AsLa2S (P4/mmm) / GGA-PBEsol / lowest optical phonon at the zone centre (negative if imaginary): 84.11 cm⁻¹ / mean linear thermal expansion coefficient at 300 K: 9.822 10⁻⁶/K / thermal expansion coefficient across the c axis at 300 K: 9.921 10⁻⁶/K / thermal expansion coefficient along the c axis at 300 K: 9.624 10⁻⁶/K / mean Grüneisen parameter at 300 K: 1.567 / heat capacity at constant pressure at 300 K: 97.64 J/(mol K)
RbAgPS3 (C2/m) / r2SCAN, harmonic, at constant volume / harmonic heat capacity at 298 K by r2SCAN: 132.0 J/(mol K)
Ag6Ir2Ru (Immm) / PBEsol+DMFT / electronic heat capacity coefficient γ: 28.719 mJ/(mol K²)
YScFe2CGe2 (Cm) / PBEsol+DMFT / electronic heat capacity coefficient γ: 10.682 mJ/(mol K²)